At the r²SCAN level, DyAu2Al2 (P4/nmm) shows a unit cell volume of 193.6 Å³, a number of atoms in the cell of 10 and a volume per atom of 19.36 Å³.